{"compound": "SrAs2O6", "space_group": "P-31m", "method": "r²SCAN", "quadrupole coupling size (As) [MHz]": 7.55, "highest NQR line (As) [MHz]": 3.77, "field gradient Vzz (O) [×10²¹ V/m²]": -10.9, "field gradient's asymmetry (O)": 0.95, "quadrupole coupling size (O) [MHz]": 6.78, "highest NQR line (O) [MHz]": 1.81}
{"compound": "Zr3TiN", "space_group": "C2/m", "method": "r²SCAN", "quadrupole coupling size (N) [MHz]": 0.249, "highest NQR line (N) [MHz]": 0.241}
{"compound": "Mg2TiZn6", "space_group": "P6/mmm", "method": "r²SCAN", "quadrupole coupling size (Ti) [MHz]": 15.2, "highest NQR line (Ti) [MHz]": 3.26, "field gradient Vzz (Zn) [×10²¹ V/m²]": -5.43, "field gradient's asymmetry (Zn)": 0.80, "quadrupole coupling size (Zn) [MHz]": 16.0, "highest NQR line (Zn) [MHz]": 4.38}
{"compound": "Sr4N2IF", "space_group": "R-3m", "method": "r²SCAN", "quadrupole coupling size (I) [MHz]": 369, "highest NQR line (I) [MHz]": 111, "field gradient Vzz (F) [×10²¹ V/m²]": -1.37, "field gradient's asymmetry (F)": 0.00}
{"compound": "CaZnGa", "space_group": "C2/m", "method": "r²SCAN", "quadrupole coupling size (Zn) [MHz]": 12.8, "highest NQR line (Zn) [MHz]": 3.82, "field gradient Vzz (Ga) [×10²¹ V/m²]": 5.77, "field gradient's asymmetry (Ga)": 0.28, "quadrupole coupling size (Ga) [MHz]": 23.8, "highest NQR line (Ga) [MHz]": 12.1}
{"compound": "BaSr5Ca2", "space_group": "Pbam", "method": "r²SCAN", "quadrupole coupling size (Ca) [MHz]": 0.191, "highest NQR line (Ca) [MHz]": 0.041}
{"compound": "RbLiTlBi", "space_group": "R3m", "method": "r2SCAN+rVV10", "quadrupole coupling size (Li) [MHz]": 0.180, "highest NQR line (Li) [MHz]": 0.090, "field gradient Vzz (Tl) [×10²¹ V/m²]": -3.56, "field gradient's asymmetry (Tl)": 0.00, "field gradient Vzz (Bi) [×10²¹ V/m²]": 16.7, "field gradient's asymmetry (Bi)": 0.00}
{"compound": "SrHfO3", "space_group": "R-3", "method": "r²SCAN", "quadrupole coupling size (Hf) [MHz]": 302, "highest NQR line (Hf) [MHz]": 64.7, "field gradient Vzz (O) [×10²¹ V/m²]": 0.97, "field gradient's asymmetry (O)": 0.86, "quadrupole coupling size (O) [MHz]": 0.601, "highest NQR line (O) [MHz]": 0.163}
{"compound": "CeCo2As2", "space_group": "I4/mmm", "method": "r²SCAN", "quadrupole coupling size (As) [MHz]": 107, "highest NQR line (As) [MHz]": 53.3}
{"compound": "BaCaNiF6", "space_group": "P-31c", "method": "r2SCAN+U", "quadrupole coupling size (Ca) [MHz]": 2.16, "highest NQR line (Ca) [MHz]": 0.462, "field gradient Vzz (Ni) [×10²¹ V/m²]": 0.104, "field gradient's asymmetry (Ni)": 0.00, "quadrupole coupling size (Ni) [MHz]": 0.409, "highest NQR line (Ni) [MHz]": 0.204}
{"compound": "YPbH", "space_group": "P-6m2", "method": "r²SCAN", "quadrupole coupling size (H) [MHz]": 0.046, "highest NQR line (H) [MHz]": 0.034}
{"compound": "Zr4CoSi", "space_group": "I422", "method": "r²SCAN", "quadrupole coupling size (Co) [MHz]": 16.6, "highest NQR line (Co) [MHz]": 3.55, "field gradient Vzz (Si) [×10²¹ V/m²]": 2.68, "field gradient's asymmetry (Si)": 0.01}